First-principles data

Within r2SCAN meta-GGA, Ba2CdUO6 (space group Fm-3m, cubic) is found to have a U–O nearest-neighbor distance of 2.07 Å, a Cd–O nearest-neighbor distance of 2.25 Å and a Ba–O nearest-neighbor distance of 3.06 Å.
Nb2Ge3 (space group I4/mmm, tetragonal) was studied in r2SCAN meta-GGA, where its resistivity ρ at 300 K equals 47 μΩ cm.